Calculated properties

Ca4Pt2Zn3 (space group C2/m, no. 12) was studied in r2SCAN, where its energy above hull equals 57 meV/atom, its cohesive energy equals 3.29 eV/atom, its states at Fermi level equals 0.47 per eV per atom, its unenhanced Sommerfeld coefficient equals 9.99 mJ/(mol K²), its density equals 5.83 g/cm³ and its formation energy with spin-orbit coupling equals -0.598 eV/atom.
Within r2SCAN, CaAg5In2 (space group Immm, no. 71) is found to have an energy above hull of 96 meV/atom, a cohesive energy of 2.78 eV/atom, a states at Fermi level of 0.40 per eV per atom, an unenhanced Sommerfeld coefficient of 7.52 mJ/(mol K²) and a density of 7.73 g/cm³.
Within r2SCAN, RuPd3Al4 (space group P4/mmm, no. 123) is found to have an energy above hull of 30 meV/atom, a cohesive energy of 5.01 eV/atom, a states at Fermi level of 0.29 per eV per atom, an unenhanced Sommerfeld coefficient of 5.52 mJ/(mol K²) and a density of 7.86 g/cm³.
Within r2SCAN, Ir6Zn5Ga (space group Immm, no. 71) is found to have an energy above hull of 37 meV/atom, a cohesive energy of 4.67 eV/atom, a states at Fermi level of 0.47 per eV per atom, an unenhanced Sommerfeld coefficient of 13.4 mJ/(mol K²), a density of 15.81 g/cm³ and a formation energy with spin-orbit coupling of -0.235 eV/atom.
rocksalt ThSe was studied in PBEsol, harmonic, at constant volume, where its harmonic heat capacity at 298 K by PBEsol equals 47.8 J/(mol K).
Within PBEsol+DMFT, Mn2AlGe (space group I4mm, no. 107) (uniaxially strained by +1% along [110]) is found to have an electronic heat capacity coefficient γ of 11.200 mJ/(mol K²).
As measured, InGe2SbTe5 (trigonal, P-3m1) has a density of 6.4356 g/cm³ (X-ray density from lattice parameters). InGe2SbTe5 (space group P3m1, no. 156) was studied in r²SCAN+rVV10, where its energy above hull equals 48 meV/atom, its cohesive energy equals 3.04 eV/atom, its states at Fermi level equals 0.33 per eV per atom, its unenhanced Sommerfeld coefficient equals 6.93 mJ/(mol K²), its density equals 6.33 g/cm³ and its formation energy with spin-orbit coupling equals -0.139 eV/atom.
HfPd (space group Pmma, no. 51) was studied in PBEsol+DMFT, where its electronic heat capacity coefficient γ equals 4.162 mJ/(mol K²).
SrFe2Se6 (space group P-31m, no. 162) (under an applied pressure of 0.5 GPa) was studied in PBEsol+DMFT, where its electronic heat capacity coefficient γ equals 54.000 mJ/(mol K²).
ScInN2 (space group Pmmm) was studied in PBEsol, where its lowest optical phonon at the zone centre (negative if imaginary) equals 102.8 cm⁻¹, its mean linear thermal expansion coefficient at 300 K equals 9.356 10⁻⁶/K, its mean Grüneisen parameter at 300 K equals 1.953, its heat capacity at constant pressure at 300 K equals 81.96 J/(mol K) and its entropy at 298.15 K equals 81.24 J/(mol K).
Within r²SCAN+rVV10, amorphous Si50B45P5 oxide (remark: a learned potential made the glass; the cells have voids) is found to have a vibrational entropy at 300 K of 1.67 k_B per atom and a zero-point energy of 116 meV/atom.
Within r2SCAN, Y12Fe3In2 (space group I4/mmm, no. 139) is found to have an energy above hull of 37 meV/atom, a cohesive energy of 4.16 eV/atom, a states at Fermi level of 0.44 per eV per atom, an unenhanced Sommerfeld coefficient of 17.5 mJ/(mol K²) and a density of 5.18 g/cm³.
Within r²SCAN+rVV10, K2Cu2Te5 (space group Cmcm, no. 63) is found to have an energy above hull of 7 meV/atom, a cohesive energy of 3.02 eV/atom, a states at Fermi level of 0.07 per eV per atom, an unenhanced Sommerfeld coefficient of 1.53 mJ/(mol K²), a density of 5.37 g/cm³ and a formation energy with spin-orbit coupling of -0.503 eV/atom.
Within r2SCAN, Ba2Ga5Sn3 (space group C2/c) is found to have an energy above hull of 25 meV/atom, a cohesive energy of 3.26 eV/atom, a states at Fermi level of 0.28 per eV per atom, an unenhanced Sommerfeld coefficient of 6.6 mJ/(mol K²), a density of 6.23 g/cm³ and a formation energy with spin-orbit coupling of -0.450 eV/atom.
Mn5Pd15B (space group P4/mmm, no. 123) was studied in r2SCAN, where its energy above hull equals 45 meV/atom, its cohesive energy equals 4.35 eV/atom, its states at Fermi level equals 0.62 per eV per atom, its unenhanced Sommerfeld coefficient equals 30.7 mJ/(mol K²) and its density equals 10.11 g/cm³.
Within r²SCAN+rVV10, Ag3OsI2Br6 (space group C2/m, no. 12) is found to have an energy above hull of 7 meV/atom, a cohesive energy of 2.77 eV/atom, a states at Fermi level of 0.20 per eV per atom, an unenhanced Sommerfeld coefficient of 5.6 mJ/(mol K²), a density of 6.12 g/cm³ and a formation energy with spin-orbit coupling of -0.277 eV/atom.